Task: estimate the r²SCAN result for BaCa2O3 (P21/m).
Answer: total magnetic moment 0.00 μB/formula unit

Q: What does r2SCAN+rVV10 give for Pr2Mo4O15 (P-1) (remark: 4f moments left out)?
A: The total magnetic moment per formula unit is 0.00 μB.

Task: estimate the r2SCAN+rVV10 result for MnPt2Se6 (C2/m) (remark: the magnetic order is undecided).
Answer: total spin moment 3.11 μB/formula unit

Task: estimate the r²SCAN result for Li3CaLa2Tl3 (Amm2).
Answer: total magnetic moment per formula unit 0.00 μB

Q: What does rev-vdW-DF2+U give for MnZnTe2 (Cm)?
A: The total magnetic moment per formula unit is 0.00 μB.

Task: estimate the r²SCAN result for PrIr2Zn4 (I4/mmm) (remark: 4f moments left out).
Answer: net moment 0.00 μB/formula unit

Q: What does r²SCAN give for Cs2Zn3GeSb4 (C222)?
A: The magnetic moment per formula unit is 0.00 μB.

Q: What does r²SCAN give for SrCu2Te2 (P-3m1)?
A: The net magnetic moment is 0.00 μB per formula unit.